With r2SCAN, we obtain for the (110) surface of TbZn (space group Pm-3m) (ending in TbZn over TbZn) a work function of 3.5 eV.
With r2SCAN, we obtain for La<sub>5</sub>Pt<sub>2</sub>(001) (space group #15) (LaPt-terminated, with La beneath) a work function of 2.9 eV.
Calculations on the (001) surface of Zr3Al2 (space group P42/mnm) (ending in Al over Zr) with r2SCAN yield a work function of 3.7 eV.
Calculations on Au<sub>4</sub>HfV(110) (space group #123) (9.8-Å-thick slab) with PBEsol yield a work function of 4.7 eV.
With r2SCAN, we obtain for In<sub>4</sub>IrSc<sub>5</sub>(100) (space group #123) (IrIn<sub>4</sub>-terminated, with 5 Sc beneath) a work function of 4.2 eV.
With r2SCAN, we obtain for OSc<sub>6</sub>(0001) (space group #162) (terminated by 3 Sc, with O beneath) a work function of 3.8 eV.
With HSE06, we obtain for the (11-20) surface of FeCo3Pd2 (space group P3m1) (7.8 Å film) a work function of 4.2 eV.
Calculations on the (001) surface of YSc2InO (space group P4/mmm) (ending in YIn over Sc2O) with r2SCAN yield a work function of 3.0 eV.
With r2SCAN+rVV10, we obtain for Cr<sub>2</sub>Mn(01-11) (space group #164) a work function of 4.8 eV.
With r2SCAN, we obtain for B2 AlIr(210) (space group #221) a work function of 4.6 eV.
With r2SCAN, we obtain for Bi<sub>2</sub>NbTi<sub>5</sub>(100) (space group #115) (Ti-terminated, with TiNbBi beneath) a work function of 3.3 eV.
With r2SCAN, we obtain for C40 Ge<sub>2</sub>Ta(0001) (Ge2Ta-terminated, with Ge2Ta beneath) a work function of 4.4 eV.
With r2SCAN, we obtain for the (101) surface of HoOs2Si2 (space group I4/mmm) (ending in half a plane of Ho over Os) a work function of 3.9 eV.
With r2SCAN, we obtain for CsGe<sub>4</sub>Ir<sub>4</sub>Th(001) (space group #123) a work function of 0.9 eV.
Calculations on Ca<sub>3</sub>Pd<sub>2</sub>(11-26) (space group #148) (Ca<sub>3</sub>Pd-terminated, with Ca<sub>3</sub>Pd<sub>4</sub> beneath) with r2SCAN yield a work function of 2.9 eV.
Calculations on Al<sub>6</sub>Rh<sub>5</sub>(001) (space group #71) (Rh-terminated, with RhAl<sub>2</sub> beneath) with r2SCAN yield a work function of 4.7 eV.
With r2SCAN, we obtain for the (111) surface of Sr21In8Pb7 (space group Fm-3m) (ending in In over 3 Sr) a work function of 3.2 eV.
With r2SCAN, we obtain for B<sub>8</sub>Co<sub>2</sub>LiU(110) (space group #26) a work function of 3.9 eV.
Calculations on Al<sub>20</sub>PrTi<sub>2</sub>(111) (space group #227) (Pr-terminated, with 3 Al beneath) with r2SCAN yield a work function of 3.8 eV.
With r2SCAN, we obtain for ordered SrSn<sub>0.5</sub>Ge<sub>0.5</sub>(10-1) (space group #11) (terminated by 2 Sr, with SnGe beneath) a work function of 1.9 eV.
With r2SCAN, we obtain for SSn<sub>3</sub>Zr<sub>5</sub>(0001) (space group #193) a work function of 3.4 eV.
With r2SCAN, we obtain for BFeV(10-10) (space group #189) (BFeV-terminated, with Fe beneath) a work function of 4.7 eV.
With r2SCAN, we obtain for Ir₃TmB₂(0001) surface (space group P6/mmm, hexagonal) (top layer TmB₂, then 3 Ir) a work function of 3.1 eV.
With r2SCAN, we obtain for BaLi<sub>2</sub>Mg<sub>10</sub>(113) (space group #69) a work function of 3.3 eV.
Calculations on AsRuSe(001) (space group #4) (8.5-Å-thick slab) with r2SCAN yield a work function of 5.0 eV.
With r2SCAN+rVV10, we obtain for GaGeInTe(001) (space group #51) a work function of 3.7 eV.
Calculations on the (010) surface of Zr2Ti3C5 (space group Immm) (8.9 Å film) with SOGGA yield a work function of 4.1 eV.
With PBEsol, we obtain for Co<sub>4</sub>Pd(10-10) (space group #164) (8.8-Å-thick slab) a work function of 4.9 eV.
Calculations on Ca<sub>3</sub>GeIn<sub>3</sub>Pd<sub>2</sub>(10-10) (space group #189) (19.7-Å-thick slab) with PBEsol yield a work function of 3.1 eV.
Calculations on CuNbSe<sub>2</sub>(11-20) (space group #186) (7.0-Å-thick slab) with r2SCAN yield a work function of 4.7 eV.
With r2SCAN, we obtain for AlPtU(11-21) (space group #189) (Al-terminated, with Pt beneath) a work function of 3.9 eV.
With r2SCAN+rVV10, we obtain for BiSbY<sub>2</sub>(10-11) (space group #166) (terminated by half a layer of Sb, with Y beneath) a work function of 4.5 eV.